Computed values

Mn2CrVSe6 (R3, no. 146) / HSE06 hybrid DFT / computed spin-resolved band gap (one channel) 2.20 eV